(0 1 0) Lu3LaTe6 surface (space group C2/m)
functional: DFT-r2SCAN
surface energy per unit area: 0.40 J m-2

(1 0 0) Zn4BeSe3Te2 surface (space group Imm2), 4.0 Å slab
functional: DFT-r2SCAN
surface energy per unit area: 0.29 J m-2

Ti4NiGaN2 (space group P-6m2), (11-20) surface, 7.4 Å film
functional: DFT (LDA)
remark: doubtful: it includes the strain energy of another functional's geometry
surface energy per unit area: 2.35 J m-2

(0 0 1) La6P2Te3S surface (space group C2/m), terminated by half a plane of S over La
functional: r2SCAN+rVV10
surface energy per unit area: 1.09 J m-2

(1 0 0) Ga2ZnCo3 surface (space group P4/mmm), terminated by half a plane of ZnGa2 over 3 Co
functional: DFT-r2SCAN
surface energy per unit area: 2.18 J m-2

CsCu3S2 (space group C2/m), (310) surface
functional: DFT-r2SCAN
surface energy per unit area: 0.28 J m-2

(2 1 1) C16 NiZr2 surface, NM calculation
functional: r2SCAN+rVV10
surface energy per unit area: 2.10 J m-2

(1 1 0) β-barium hexafluorozirconate surface, 15.8 Å slab
functional: DFT-HSE06
surface energy per unit area: 0.27 J m-2

(1 1 0) AuW surface (space group Pm-3m), 4.5 Å slab
functional: DFT-r2SCAN
surface energy per unit area: 1.22 J m-2

(1 0 0) Sn2Cu2Gd surface (space group P4/nmm), terminated by Sn2Cu2Gd over Sn2Cu2Gd
functional: DFT-r2SCAN
surface energy per unit area: 0.99 J m-2

Ba7Bi3 (space group I4/mmm), (001) surface
functional: r2SCAN+rVV10
surface energy per unit area: 0.29 J m-2

(11-23) Al3TiTh2 surface (space group R-3m)
functional: DFT-r2SCAN
surface energy per unit area: 1.43 J m-2